According to DFT-r2SCAN, KHgPb (space group P63/mmc) has a density of 7.89 g/cm³, an energy above competing phases of 94 meV/atom, a cohesive energy of 1.58 eV/atom and a states at Fermi level of 0.40 per eV per atom. At the DFT-r2SCAN level, RhP3 (space group No. 167) shows a density of 4.96 g/cm³, an energy above competing phases of 682 meV/atom, a cohesive energy of 3.89 eV/atom and a states at Fermi level of 0.22 per eV per atom. Experiment gives RhP3 (CoAs3 type, Im-3) a density of 5.16 g/cm³.